Computed values

r²SCAN run on BaCd2F6 (space group P-31m) finished: hole mass (in the ab plane) = 9.4 m_e, hole mass (along c) = 17 m_e